First-principles data

Ag₃Zr₂ (P4/nmm) (+1% biaxial strain in the (100) plane) was studied in GGA-PBEsol, where its lowest zone-centre optic mode frequency (negative when imaginary) equals 55.71 cm^-1.
Hf₃MnSe₈ (R-3m) was studied in r2SCAN with spin–orbit coupling, where its orbital magnetic moment of manganese with spins along the a axis equals 0.027 μB.
Holes in Zn3BeS4 (R3m) was studied in HSE06 with spin–orbit coupling, where its maximum power factor per unit relaxation time (PF/τ) at 300 K equals 8.1 ×10¹⁰ W/(m K² s), its maximum power factor per unit relaxation time (PF/τ) at 600 K equals 23 ×10¹⁰ W/(m K² s) and its maximum power factor per unit relaxation time (PF/τ) at 900 K equals 45 ×10¹⁰ W/(m K² s).
Within r²SCAN, potassium erbium tungstate (C2/c) is found to have an rms vibrational amplitude of K in the a direction at 298 K of 0.124 Å, a square root of the b-axis mean-square displacement of K at 298 K of 0.115 Å, a root-mean-square displacement of potassium along the c axis at 298 K of 0.126 Å, an rms vibrational amplitude of Er in the a direction at 298 K of 0.084 Å, a square root of the b-axis mean-square displacement of Er at 298 K of 0.063 Å and a root-mean-square displacement of erbium along the c axis at 298 K of 0.068 Å.